{"compound": "Au2 Sn2 Sr3", "space_group": "C2/m, No. 12", "method": "r2SCAN+D3(BJ)-ATM", "cell volume (14 atoms) [Å³]": 425.0}
{"compound": "Au2 Bi1 Co10 In3", "space_group": "Pmmm, No. 47", "method": "GGA-PBEsol", "cell volume [Å³]": 217.6, "number of atoms in the cell": 16}
{"compound": "Au1 Sb1 Te1", "space_group": "P2₁3, No. 198", "method": "r²SCAN", "cell volume [Å³]": 323.3, "number of atoms in the cell": 12, "volume per atom [Å³]": 26.94}
{"compound": "Sb8S3", "space_group": "R-3m", "method": "r2SCAN+rVV10", "cell volume (hexagonal axes) [Å³]": 918.4, "number of atoms in the cell": 33}
{"compound": "Cd1 K1 N3 O6", "space_group": "R3, No. 146", "method": "BEEF-vdW", "cell volume (hexagonal axes) [Å³]": 493.1, "number of atoms in the cell": 33}
{"compound": "Cs3 I4 Rb1", "space_group": "Cmmm, No. 65", "method": "PET-OMat-S (machine-learned potential)", "cell volume [Å³]": 939.5, "number of formula units Z": 2, "volume per atom [Å³]": 58.72}
{"compound": "beta′-AgZn", "space_group": "Pm-3m", "method": "MACE-MPA-0 (machine-learned potential)", "cell volume [Å³]": 32.18, "number of formula units Z": 1, "volume per atom [Å³]": 16.09}
{"compound": "Ca5Mg4Al", "space_group": "P4/mmm", "method": "PET-OMat-S (machine-learned potential)", "cell volume (Z = 1) [Å³]": 299.2}
{"compound": "Ca2AgPt3", "space_group": "R-3m", "method": "r²SCAN", "cell volume (hexagonal axes, Z = 3) [Å³]": 346.5}
{"compound": "P1 Pd1 Sc1", "space_group": "F-43m, No. 216", "method": "r2SCAN+rVV10", "cell volume (12 atoms) [Å³]": 210.8}
{"compound": "Co2 K1 O6 Y1", "space_group": "P4/mmm, No. 123", "method": "r²SCAN", "cell volume [Å³]": 104.6, "number of formula units Z": 1}
{"compound": "As1 Te2 Tl1", "space_group": "R-3m, No. 166", "method": "r²SCAN", "cell volume (hexagonal axes, Z = 3) [Å³]": 371.6, "volume per atom [Å³]": 30.97}
{"compound": "Hf1 O8 Si2 W1", "space_group": "Pm, No. 6", "method": "CHGNet 0.3.0 (machine-learned potential)", "cell volume [Å³]": 122.1, "number of atoms in the cell": 12, "volume per atom [Å³]": 10.18}
{"compound": "Br1 O1 Y1", "space_group": "P4/nmm, No. 129", "method": "r2SCAN+D4", "cell volume [Å³]": 122.9, "number of formula units Z": 2}
{"compound": "Li2 Tl1", "space_group": "Cmcm, No. 63", "method": "r²SCAN", "cell volume (Z = 4) [Å³]": 227.4, "volume per atom [Å³]": 18.95}
{"compound": "Ba1 Bi2 In2 O7", "space_group": "R32, No. 155", "method": "GGA-PBEsol", "cell volume (hexagonal axes, 36 atoms) [Å³]": 747.9}
{"compound": "O1 Sb2 Ti6", "space_group": "C2/m, No. 12", "method": "r²SCAN", "cell volume (18 atoms) [Å³]": 295.9}
{"compound": "Cu5Al4", "space_group": "I4/mmm", "method": "r²SCAN", "cell volume (18 atoms) [Å³]": 231.4, "volume per atom [Å³]": 12.86}
{"compound": "Se6 Sn1 Ti2", "space_group": "P-31m, No. 162", "method": "r2SCAN+D3(BJ)", "cell volume [Å³]": 211.3, "number of atoms in the cell": 9}
{"compound": "Ba1 O5 Si1 Sr2", "space_group": "I4/mcm, No. 140", "method": "r²SCAN", "cell volume (36 atoms) [Å³]": 535.7}
{"compound": "Ge3 Mn4 Sn1 Sr4", "space_group": "I4mm, No. 107", "method": "r²SCAN", "remark": "not the ground state; doubtful", "cell volume [Å³]": 616.8, "number of formula units Z": 2}
{"compound": "Cu3Au-type Pt₃Zn", "method": "r²SCAN", "cell volume (Z = 1) [Å³]": 59.09, "volume per atom [Å³]": 14.77}
{"compound": "Hf1 Se4 V1", "space_group": "P4/mmm, No. 123", "method": "CHGNet 0.3.0 (machine-learned potential)", "cell volume (6 atoms) [Å³]": 128.9, "volume per atom [Å³]": 21.48}
{"compound": "Al1 Ga4 P4 Sb1", "space_group": "Cm, No. 8", "method": "r²SCAN", "cell volume (20 atoms) [Å³]": 437.1, "volume per atom [Å³]": 21.86}